Calculated properties

crystal  space group  case  theory  remark  result
CuMn4Ti5  P4/mmm  -  SOGGA  -  N(E) within ~0.2 eV of EF 1.052 states/eV per atom
Sc3In/GaN (000-1)  -  -  r2SCAN with HSE06 band edges  this method failed its lab check  n-type Schottky barrier 1.83 eV; p-type Schottky barrier 1.32 eV
Hf2Zn3Zr3  Immm  -  r²SCAN  -  shear modulus μ 35.9 GPa; Young's modulus E 97.2 GPa; Poisson coefficient 0.35; theoretical density 8.81 g/cm³; modulus of hydrostatic compression 109 GPa; A^U 2.0
cubic PtP2 (100)/orthorhombic CaNb2O4 (100) junction  -  -  r2SCAN+rVV10  -  ideal work of separation (W_sep) 1.52 J/m2; minimum atom–atom distance between film and substrate 2.52 Å; interface dipole potential 1.57 eV
Sr2Bi2S5  P-3m1  -  r2SCAN+rVV10  -  shear modulus μ 24.5 GPa; Young's modulus E 61.2 GPa; Poisson coefficient 0.25; theoretical density 5.22 g/cm³; modulus of hydrostatic compression 37.9 GPa; A^U 1.2
Ag3CrO8P2  C2/m  -  r2SCAN+U  -  mean-field estimate of the ordering temperature 10 K; TCW -9.6 K; magnon band width 1.8 meV; largest spin-wave velocity 1.4 km s⁻¹
CuSc2O  R3m  +3% biaxial strain in the (0001) plane  LDA+U  -  N(E) within ~0.2 eV of EF 0.708 states/eV per atom; mean magnitude of the group velocity on the Fermi surface 2.626 10⁵ m/s; E_strain 11.55 meV per atom; mean in-plane normal stress in the tension-positive convention 4.385 GPa
orthorhombic Cs2O4S  -  vacancy on the Cs sublattice, 4c lattice site at (0.33, 0.25, 0.91) in reduced coordinates  r2SCAN with HSE06 band edges  further charges may be stable  ZPL of the conduction-band-to-defect transition (initial charge state 0) 5.43 eV; lattice reorganization energy λ (e⁻ capture, initial q = 0) 1.28 eV; average phonon energy for electron capture in charge state 0 78 meV; classical NMP barrier (e⁻ capture, initial charge state 0) 3.34 eV; luminescence band maximum for radiative capture of an electron by the defect with charge 0 4.14 eV; emission FWHM at 300 K for electron capture in charge state 0 0.78 eV
Mg4Pd7Pt  P-1  -  r²SCAN  -  atomic volume 15.5 A^3/atom
Cl4GaH4P  I41/a  -  HSE06  -  calculated smallest direct band-gap energy Eg,dir 5.94 eV; bandgap calculated with spin–orbit coupling (SOC) 5.89 eV
C9H6Cl4N4O2  P-1  -  r2SCAN+rVV10  -  atomic volume 11.9 A^3/atom
Be4FeSi  F-43m  -  LAK  doubtful  electron effective mass m* 0.83 m_e
NiNb2O6  P321  -  r2SCAN+U  -  electron effective mass m* 2.50 m_e
GaN–a-Al0.8Nd0.2O0.91N0.39 interface  -  -  r2SCAN with hybrid band edges  a learned potential made the glass; 4f levels left out  VBO (hole barrier) -0.157 eV
O9P2VZn2  I4cm  -  r2SCAN+U  -  minimum P–O interatomic distance 1.49 Å; minimum V–O interatomic distance 1.58 Å; minimum Zn–O interatomic distance 1.88 Å
ordered CdTe0.75S0.25  Pmn21  Te-site F, Wyckoff site 2a, x = 0, y = 0.16, z = 0.62  r2SCAN+rVV10 with HSE06 band edges  -  trap level Et − Ev (-/+) 1.22 eV; trap depth Ec − Et (-/+) 0.42 eV
Ir6Mg5Nb  Immm  -  r²SCAN  -  heat of formation -0.49 eV per atom
C4H12N2NiO6S2  P21/c  -  r2SCAN+rVV10 shifted to the HSE06 gap  -  long-wavelength refractive index 1.60; optical dielectric constant 2.55; index of refraction at 589 nm 1.61; optical birefringence (λ → ∞) 0.017; double refraction for 589 nm light 0.017; V-number 84
Hf5N6Ti  R32  Hf-site Pb (site 1 of 2), 1/20 substitution  r²SCAN  -  N(E) within ~0.4 eV of EF 0.273 states/eV per atom
Au2Ba8RhSb  P2/m  -  r²SCAN  -  calculated band gap 0.00 eV
B2CoNi  Amm2  -  r2SCAN+SOC  -  orbital magnetic moment of cobalt with spins along c 0.011 μB; cobalt orbital moment m_orb for S ∥ a 0.005 μB
Pt9Sn2Zn  P4/mmm  -  r²SCAN  -  shortest Pt–Pt distance 2.75 Å; minimum Pt–Zn interatomic distance 2.75 Å; minimum Pt–Sn interatomic distance 2.82 Å
Cs2MgSe8Sn3  P212121  -  r2SCAN+rVV10  -  electric field gradient Vzz at Mg 0.35 ×10²¹ V/m²; asymmetry parameter of the electric field gradient at Mg 0.73; Mg quadrupolar coupling constant CQ (absolute value) 1.68 MHz; highest NQR transition frequency for Mg 0.466 MHz
AlTc3Y2 (0001)  R-3m  -  RPBE  -  DFT (RPBE) adsorption energy for H* -0.40 eV; DFT (RPBE) adsorption energy for S* -2.86 eV; RPBE adsorption energy of H relative to that of S 2.46 eV